Simulation summary

* tetragonal AlAgIrNb (space group #131): r²SCAN unit cell volume (8 atoms) 127.4 Å³, volume per atom 15.92 Å³
* L10 PtMn: vdW-DF-cx unit cell volume (Z = 1) 28.22 Å³, volume per atom 14.11 Å³
* hexagonal BiGa5Ba5 (space group #187): r²SCAN unit cell volume 345.7 Å³, number of formula units Z 1
* Cd2Cu4S5Se (space group P3m1): PET-OMat-S (machine-learned potential) unit cell volume 246.8 Å³, number of atoms in the cell 12, volume per atom 20.56 Å³